Crystal & Space group & Functional & Result \\
\hline
La$_2$O$_4$SeSi & Pbcm & r2SCAN & heat capacity at constant volume (50 K) 37.6 J/(mol K); heat capacity at constant volume (100 K) 80.0 J/(mol K); heat capacity at constant volume (200 K) 128.0 J/(mol K); heat capacity at constant volume (298 K) 152.8 J/(mol K); heat capacity at constant volume (600 K) 183.2 J/(mol K); heat capacity at constant volume (1000 K) 192.8 J/(mol K) \\
FePt$_3$V$_{12}$ & Pmmm & r2SCAN & E above hull 20 meV atom⁻¹; E$_{coh}$ 5.25 eV per atom; total DOS at the Fermi energy 0.85 per eV per atom; Sommerfeld parameter γ from the bare DOS at E$_F$ 31.8 mJ/(mol K²); crystal density 9.66 g cm⁻³; energy of formation including the spin-orbit interaction -0.401 eV per atom \\